* Ag$_{4}$In$_{2}$Y$_{3}$ in C2/m, no. 12: r2SCAN spectral width of the hyperbolic regime 0.00 eV, ⟨ε$_{2}$^inter⟩ (800–2500 nm) 40
* La2Pd3AuGa4 in P-4m2: r2SCAN spectral width of the hyperbolic regime 0.00 eV, ⟨ε$_{2}$^inter⟩ (800–2500 nm) 40
* Au$_{2}$Mg$_{6}$Rh in P$\bar{3}$m1, no. 164: r2SCAN spectral width of the hyperbolic regime 0.00 eV, ⟨ε$_{2}$^inter⟩ (800–2500 nm) 35
* ScCdSn in Cmmm: r2SCAN spectral width of the hyperbolic regime 0.00 eV, ⟨ε$_{2}$^inter⟩ (800–2500 nm) 34
* Ga$_{3}$Ge$_{2}$PdSr$_{3}$ in P$\bar{6}$2m, no. 189: r2SCAN spectral width of the hyperbolic regime 0.00 eV, ⟨ε$_{2}$^inter⟩ (800–2500 nm) 24
* BaRuSn$_{3}$ in I4mm, no. 107: r2SCAN spectral width of the hyperbolic regime 0.00 eV, ⟨ε$_{2}$^inter⟩ (800–2500 nm) 35
* CrMo$_{4}$Ta$_{5}$ in P4/mmm, no. 123: r2SCAN spectral width of the hyperbolic regime 0.00 eV, ⟨ε$_{2}$^inter⟩ (800–2500 nm) 34
* AuBaMg$_{4}$Zn$_{2}$ in R$\bar{3}$m, no. 166: r2SCAN spectral width of the hyperbolic regime 0.00 eV, ⟨ε$_{2}$^inter⟩ (800–2500 nm) 44
* Cu$_{5}$YZn$_{7}$ in Imm2, no. 44: r2SCAN spectral width of the hyperbolic regime 0.00 eV, ⟨ε$_{2}$^inter⟩ (800–2500 nm) 57
* AgGaMg in I4mm, no. 107: r2SCAN spectral width of the hyperbolic regime 0.29 eV, ⟨ε$_{2}$^inter⟩ (800–2500 nm) 37
* Mg$_{4}$PdZn$_{2}$ in R$\bar{3}$m, no. 166: r2SCAN spectral width of the hyperbolic regime 0.00 eV, ⟨ε$_{2}$^inter⟩ (800–2500 nm) 40
* CNi$_{6}$Sc$_{2}$ in P4/mmm, no. 123: r2SCAN spectral width of the hyperbolic regime 0.00 eV, ⟨ε$_{2}$^inter⟩ (800–2500 nm) 30
* BaZn$_{5}$ in Cmcm, no. 63: r2SCAN spectral width of the hyperbolic regime 0.00 eV, ⟨ε$_{2}$^inter⟩ (800–2500 nm) 35
* Hf$_{4}$N$_{3}$Si in P6$_{3}$/mmc, no. 194: r2SCAN spectral width of the hyperbolic regime 0.00 eV, ⟨ε$_{2}$^inter⟩ (800–2500 nm) 46
* B$_{8}$Sc$_{3}$Zr in P6/mmm, no. 191: r2SCAN spectral width of the hyperbolic regime 0.00 eV, ⟨ε$_{2}$^inter⟩ (800–2500 nm) 16
* Mo$_{7}$V$_{3}$ in C2/m, no. 12: r2SCAN spectral width of the hyperbolic regime 0.00 eV, ⟨ε$_{2}$^inter⟩ (800–2500 nm) 39
* MgCuAl3 in P21/m: r2SCAN spectral width of the hyperbolic regime 0.00 eV, ⟨ε$_{2}$^inter⟩ (800–2500 nm) 92
* Ag$_{3}$PtSn$_{4}$Sr$_{2}$ in P$\bar{4}$m2, no. 115: r2SCAN spectral width of the hyperbolic regime 0.00 eV, ⟨ε$_{2}$^inter⟩ (800–2500 nm) 30
* Mg$_{5}$Rh$_{6}$Y in Cmmm, no. 65: r2SCAN spectral width of the hyperbolic regime 0.00 eV, ⟨ε$_{2}$^inter⟩ (800–2500 nm) 29
* La$_{3}$MgO in Pmmm, no. 47: r²SCAN+rVV10 spectral width of the hyperbolic regime 0.00 eV, ⟨ε$_{2}$^inter⟩ (800–2500 nm) 35
* CuMg$_{3}$PdPtY$_{3}$ in P$\bar{6}$, no. 174: r2SCAN spectral width of the hyperbolic regime 0.00 eV, ⟨ε$_{2}$^inter⟩ (800–2500 nm) 42
* Mg$_{5}$SnZn in P4/mmm, no. 123: r2SCAN spectral width of the hyperbolic regime 0.00 eV, ⟨ε$_{2}$^inter⟩ (800–2500 nm) 33
* AuIr$_{4}$La$_{2}$Sn$_{3}$ in P$\bar{4}$m2, no. 115: r2SCAN spectral width of the hyperbolic regime 0.00 eV, ⟨ε$_{2}$^inter⟩ (800–2500 nm) 35
* HfNb11 in Cmmm: r2SCAN spectral width of the hyperbolic regime 0.00 eV, ⟨ε$_{2}$^inter⟩ (800–2500 nm) 33
* Ba8RhPd2Pt in Cmmm: r2SCAN spectral width of the hyperbolic regime 0.00 eV, ⟨ε$_{2}$^inter⟩ (800–2500 nm) 21
* Au$_{3}$La$_{4}$Pt in Pmm2, no. 25: r2SCAN spectral width of the hyperbolic regime 0.00 eV, ⟨ε$_{2}$^inter⟩ (800–2500 nm) 31
* PdSc$_{5}$Zn$_{4}$ in P4/mmm, no. 123: r2SCAN spectral width of the hyperbolic regime 0.00 eV, ⟨ε$_{2}$^inter⟩ (800–2500 nm) 16
* AlGe$_{3}$Ni$_{4}$Sr$_{2}$ in P$\bar{4}$m2, no. 115: r2SCAN spectral width of the hyperbolic regime 0.00 eV, ⟨ε$_{2}$^inter⟩ (800–2500 nm) 33
* Ir$_{2}$LaMg$_{5}$ in Immm, no. 71: r2SCAN spectral width of the hyperbolic regime 0.00 eV, ⟨ε$_{2}$^inter⟩ (800–2500 nm) 43
* Ag$_{4}$Mg$_{2}$Zn in Cmmm, no. 65: r2SCAN spectral width of the hyperbolic regime 0.00 eV, ⟨ε$_{2}$^inter⟩ (800–2500 nm) 41
* BaRh$_{5}$Si$_{3}$ in Cmcm, no. 63: r2SCAN spectral width of the hyperbolic regime 0.00 eV, ⟨ε$_{2}$^inter⟩ (800–2500 nm) 42
* Al$_{9}$NiSr in P6$_{3}$/mmc, no. 194: r2SCAN spectral width of the hyperbolic regime 0.00 eV, ⟨ε$_{2}$^inter⟩ (800–2500 nm) 61